DFT results

Crystal  Method  Density of electronic states g(E) within roughly 0.4 eV on either side of the Fermi level [states/eV per atom]
fcc elemental lithium  PBE  0.494